Within r2SCAN + spin-orbit coupling, hole carriers in TaRuP in Pnma, No. 62 (remark: The undoped crystal's own electrons and holes change the coefficient by 10 μV/K or more up to 10²¹ per cm³ at 300 K, up to 10²¹ at 600 K and up to 10²¹ at 900 K, and the second set's often at heavier doping and lower temperature too. Those values, of which some even have their sign reversed, hang on the overlap, and on giving electrons and holes the same relaxation time. r2SCAN can close a real gap. HSE06 gives these bands no gap) is found to have a S (600 K, doping 1e+18 cm⁻³) of -3 μV/K, a S (600 K, doping 1e+19 cm⁻³) of -3 μV/K, a S (600 K, doping 1e+20 cm⁻³) of -3 μV/K and a S (600 K, doping 1e+21 cm⁻³) of -1 μV/K.
Within DFT-r2SCAN, F as an interstitial at the interface of Al0.25Ga0.75N on GaN(0001) (2.85×10¹⁴ per cm²) is found to have a ΔE_seg (GaN bulk → interface) of -0.15 eV, a ΔE_seg (Al0.25Ga0.75N bulk → interface) of -0.06 eV and an impurity transfer energy from bulk GaN to bulk Al0.25Ga0.75N of -0.08 eV.
LaGeBi in Cmcm, No. 63 was studied in DFT-r2SCAN, where its cell volume per atom equals 28.8 Å³ per atom.
Within DFT-r2SCAN, Cr3Co2N in P4132, No. 213 (remark: metallic, and in good metals electrons carry most of the heat) is found to have a bulk modulus divided by modulus of rigidity of 1.64, a longitudinal acoustic velocity of 6.60 km s⁻¹, a shear sound velocity of 3.83 km s⁻¹, an average speed of sound of 4.25 km s⁻¹, a Debye characteristic temperature of 571 K and a κph,min of 1.6 W/m-K.
Within MACE-MPA-0 (machine-learned potential), MgTiO3 in Cmcm, No. 63 (on the lattice of MgSiO3) is found to have a min. optical phonon freq. at Γ (imag. as negative) of 14.68 cm^-1.
Within DFT-r2SCAN, VAs in Cmcm, No. 63 (remark: without LO-TO splitting) is found to have a highest optical phonon frequency at Γ of 327 cm^-1.
U2OsAl3 in P63/mmc was studied in DFT-r2SCAN, where its K0 equals 112 GPa.
Within r2SCAN+rVV10, BiTeBr on WSeS is found to have an interlayer adhesion energy of 12.74 meV/Å^2, a vertical distance between the layers of 3.389 Å and an interface dipole (ID) of 0.006 eV.
Within DFT-r2SCAN, La4RuGe in C2/c is found to have a lanthanum 5d density of states at the Fermi energy per eV per lanthanum atom of 0.71, a lanthanum 4f density of states at the Fermi energy per eV per lanthanum atom of 0.068, a ruthenium 4d density of states at the Fermi energy per eV per ruthenium atom of 0.31, a germanium 4s density of states at the Fermi energy per eV per germanium atom of 0.030 and a germanium 4p density of states at the Fermi energy per eV per germanium atom of 0.20.
Within r2SCAN+U+rVV10, PbFe2Cl8 in C2/m, No. 12 is found to have an n-type DOS effective mass of 16 m_0, a conduction-band effective DOS at room temperature of 1.6e+21 cm^-3, an E(next same-spin CB) − E(lowest CB) of 0.00 eV, a hole effective mass of 4.0 m_0, a density of states effective mass of holes of 7.6 m_0 and a hole effective density of states (Nv) at room temperature of 5.2e+20 cm^-3.
BaNiPdGa in P2/m, No. 10 (1 + 1 superlattice) was studied in DFT-r2SCAN (remark: doubtful), where its lattice parameter a equals 6.070 Å.
Within DFT-r2SCAN, Ca3Pd2Ag4 in C2/m, No. 12 is found to have a Drude plasma frequency of 4.45 eV, a root-mean-square Fermi velocity of 7.05 ×10⁵ m/s, a product of resistivity and mean free path of 18.1 ×10⁻¹⁶ Ω m², a minimum plasma frequency of 4.12 eV, a max. plasma freq. of 4.88 eV and a resistivity–mean free path product along the best axis of 15.7 ×10⁻¹⁶ Ω m².
the (100) Bi3Sb2Te2 surface in C2/m, No. 12 was studied in r2SCAN+rVV10, where its E_surf equals 0.29 J/m².
Within r2SCAN+rVV10, C14H30N2O14 in P-1, No. 2 is found to have an elastic stiffness constant C24 of 0.4 GPa, an elastic stiffness constant C25 of 1.0 GPa, an elastic stiffness constant C26 of 0.6 GPa, an elastic stiffness constant C34 of -0.7 GPa, an elastic stiffness constant C35 of 1.3 GPa and an elastic stiffness constant C36 of -1.1 GPa.
MgY2Rh2 in Immm, No. 71 (at 1.5 GPa) was studied in DFT-HSE06, where its min. optical phonon freq. at Γ (imag. as negative) equals 99.72 cm^-1.
Within r2SCAN+rVV10, C18H11BF2N2O2 in P21, No. 4 is found to have an energy separation between the two highest valence bands of 0.13 eV.